Calculated properties

Q: What does r²SCAN+rVV10 with HSE06 band edges give for P-3m1 Ni2In3(01-11) on P4/nmm Ba2OTe(001) (remark: this method failed a lab check: a barrier's change between two metals on one substrate)?
A: The Schottky barrier to the conduction band is 0.63 eV and the Schottky barrier to the valence band is 1.79 eV.

Q: What does r²SCAN+rVV10 with HSE06 band edges give for the Si-terminated lanthanum oxyorthosilicate (010) (X1 oxyorthosilicate structure)/potassium (110) interface?
A: The Schottky barrier to the conduction band is 0.89 eV.

Task: estimate the r²SCAN+rVV10 with HSE06 band edges result for Cu3Au(111) on C(111) (diamond structure).
Answer: Schottky barrier to the conduction band 3.73 eV

Q: What does r²SCAN+rVV10 with HSE06 band edges give for MAX-phase Ti2AlN (0001)/cubic lanthanum aluminate (110) (remark: this method failed a lab check: a barrier's change between two metals on one substrate)?
A: The Schottky barrier to the conduction band is 0.46 eV and the Schottky barrier to the valence band is 4.41 eV.

Task: estimate the r²SCAN with HSE06 band edges result for tantalum disilicide/beryllium telluride (110) (remark: this method failed a lab check: a barrier's change between two contacts on one III–V crystal; this method failed a lab check: a barrier's change between two nitrides or other such compounds on Si or Ge).
Answer: Schottky barrier to the conduction band 1.59 eV and Schottky barrier to the valence band 0.82 eV

Task: estimate the r²SCAN+rVV10 with HSE06 band edges result for α-Pt2Si (112)/tetragonal Cu2HgGeS4 (001) (remark: this method failed a lab check: a barrier's change between two metals on one substrate).
Answer: Schottky barrier to the conduction band 0.192 eV and Schottky barrier to the valence band 0.891 eV

Q: What does r²SCAN with HSE06 band edges give for Zr5Ge3/aluminum phosphide (001) (remark: this method failed its lab check)?
A: The Schottky barrier to the conduction band is 0.53 eV and the Schottky barrier to the valence band is 1.73 eV.

Task: estimate the r²SCAN+rVV10 with HSE06 band edges result for the zirconium ditelluride/ML tin diselenide junction (remark: this method failed a lab check: a barrier's change between two contacts, against spectra).
Answer: Schottky barrier to the conduction band 0.222 eV and Schottky barrier to the valence band 1.21 eV

Task: estimate the r²SCAN+rVV10 with HSE06 band edges result for tetragonal titanium trialuminide (001)/cubic thallium hexachloroplatinate (110) (remark: this method failed a lab check: a barrier's change between two metals on one substrate).
Answer: Schottky barrier to the conduction band 0.266 eV and Schottky barrier to the valence band 2.29 eV

Task: estimate the r²SCAN+rVV10 with HSE06 band edges result for the titanium dioxide (001) (anatase structure)/scandium trialuminide (111) interface.
Answer: Schottky barrier to the conduction band 0.03 eV

Q: What does r²SCAN with HSE06 band edges give for Hf4CuSi4/beryllium telluride (001) (remark: this method failed its lab check)?
A: The Schottky barrier to the conduction band is 1.72 eV and the Schottky barrier to the valence band is 0.69 eV.

Q: What does r²SCAN+rVV10 with HSE06 band edges give for the sodium chloride (001) (rock salt structure)/gold (001) interface?
A: The Schottky barrier to the conduction band is 3.43 eV.